Simulation summary

Within PET-OMAD-S (machine-learned potential), hcp Lu (under uniaxial strain of +2% in the [0001] direction, other dimensions fixed) is found to have a lowest optical phonon frequency at Γ (imaginary shown as negative) of 63.17 cm-1.

N$_2$S$_3$Cl$_2$ [#4] was studied in r2SCAN+rVV10, where its crystal density equals 2.15 g/cm3, its E$_{compound}$ − E$_{competing}$ phases equals 331 meV per atom and its cohesive energy equals 2.90 eV atom⁻¹.